In2SnS (space group I-42d) was studied in HSE06 hybrid DFT, where its unit-cell volume (16 atoms) equals 495.6 Å³.
intermetallic TiCo4Ag3 (space group I4/mmm, tetragonal) was studied in r2SCAN meta-GGA (remark: doubtful), where its unit-cell volume equals 224.7 Å³ and its number of atoms in the cell equals 16.
Within SevenNet-0 (machine-learned potential), Cd3Sc2O6 (cadmium scandium oxide) (space group R3m, rhombohedral) is found to have a unit-cell volume (hexagonal axes, Z = 3) of 490.4 Å³.
xenon (space group Fm-3m, cubic) was studied in r2SCAN+D3(BJ), where its unit-cell volume equals 245.5 Å³, its number of atoms in the cell equals 4 and its volume per atom equals 61.37 Å³.